NpTl₂I₄Br₂ [C2/m, no. 12]; r2SCAN+rVV10 shifted to the HSE06 gap; long-wavelength refractive index: 2.20; ε_∞: 4.83; refractive index at 589 nm: 2.35; optical birefringence (λ → ∞): 0.073; Δn(589 nm): 0.101; E_onset (direct absorption, α = 1/μm): 2.45 eV
Zr₃Ba₄O₁₀ [I4/mmm, no. 139], point defect V_Ba, 4e position (0, 0, 0.3), grown under conditions most conducive to this defect; r2SCAN with HSE06 band edges (remark: further charges may be stable); E_form at the VBM (q = +2): 3.71 eV; E_form at the VBM (q = 0): 4.42 eV; E_form at the VBM (q = -1): 4.62 eV; E_form at the VBM (q = -2): 5.48 eV
(110) Ti₄As₃ surface [I4̄3d, no. 220]; DFT (r2SCAN); surface energy per unit area: 1.53 J/m^2
Ir₆Fe₅Cr [Immm, no. 71]; DFT (r2SCAN); Cr 3d PDOS at E_F (states/eV/Cr atom): 0.53; Fe 3d PDOS at E_F (states/eV/Fe atom): 0.33; Ir 5d PDOS at E_F (states/eV/Ir atom): 0.37
ZnMgSe₂ [Pmn2₁, no. 31], point defect Li_Zn; r2SCAN+rVV10 with HSE06 band edges (remark: further charges may be stable); zero-phonon line (ZPL) for electron capture at q = 0: 2.47 eV; Franck–Condon relaxation energy on electron trapping by the 0 charge state: 0.46 eV; mean phonon energy ħω for electron capture at q = 0: 26 meV; lower bound on the Huang–Rhys factor S for electron capture in charge state 0: 17.3; classical electron capture barrier ΔE_b (initial charge 0): 2.23 eV; PL band maximum ħω_max for radiative capture of a CBM electron in charge state 0: 2.02 eV
Ba2CuAlF9 [P21]; r2SCAN shifted to the HSE06 gap; E_onset (direct absorption, α = 1/μm): 4.38 eV; theoretical onset energy in excess of the band gap E_g: 0.07 eV; E_onset (direct absorption, α = 10/μm): 4.39 eV; optical absorption coefficient for vertical transitions at a wavelength of 589 nm: 0.00 per μm; ideal solar cell efficiency η (thickness L = 0.5 μm, direct absorption): 0.0 %
melt-quenched amorphous AgSbS (atomic ratio Ag:Sb:S = 21:7:72); r2SCAN+rVV10 (remark: a learned potential made the glass); ρ: 3.94 g cm⁻³
La2FeHgO6 [R-3], R-3 order with 57% unlike pairs; DFT-PBEsol (remark: doubtful); mean density of states in a window of roughly ±0.4 eV centred on E_F: 0.400 states/eV per atom; spin polarisation near the Fermi level: -87.55 %; highest spin magnetic moment among all atomic sites: 1.745 μ_B
L12 Rh₃Zr; r2SCAN+rVV10; shear modulus of a randomly oriented polycrystal: 125 GPa; E (polycrystalline average): 320 GPa; polycrystalline Poisson's ratio ν: 0.276; single-crystal elastic constant C11: 356 GPa; single-crystal elastic constant C12: 179 GPa; single-crystal elastic constant C13: 179 GPa
MgZn2Ga [P4/mmm]; DFT (r2SCAN); wavelength of the dip in R(λ): 720 nm; reflectance at the dip: 79 %
CaLa2Se4 [Cmcm]; hybrid DFT (HSE06); theoretical smallest direct gap: 2.05 eV; theoretical E_gap with SO coupling: 1.87 eV
CdZnGa4S8 [P-4]; DFT (r2SCAN); conduction-band density-of-states effective mass: 0.25 m_0; conduction band effective density of states N_c at 300 K: 3e+18 cm^-3; spacing of the two lowest CBs: 0.85 eV; hole mass: 1.2 m_0; m_dh*: 4.2 m_0; valence-band effective DOS at 300 K: 2.2e+20 cm^-3
Zn₅AuPd₆ [Immm, no. 71]; DFT (r2SCAN); CIELAB lightness: 79; CIE 1976 a* coordinate: 4; b* value: 3; metric chroma C*_ab: 5
Mn₃Ag₄Te₈ [R3̄m, no. 166]; r2SCAN+rVV10; minimum silver–tellurium bond distance d_min: 2.68 Å; minimum manganese–tellurium bond distance d_min: 2.77 Å; Ag–Ag nearest-neighbor distance: 2.83 Å
Sc₂SbS [Pnma, no. 62]; DFT (r2SCAN); electronic density of states at the Fermi level N(E_F): 0.36 per eV per atom
Ag7Cu [P4/mmm]; EAM (force field); Hill-averaged shear modulus G_H: 32.74 GPa; E_Hill: 89.41 GPa; single-crystal elastic constant C11: 167.0 GPa; single-crystal elastic constant C12: 66.25 GPa; single-crystal elastic constant C13: 99.11 GPa; single-crystal elastic constant C33: 133.6 GPa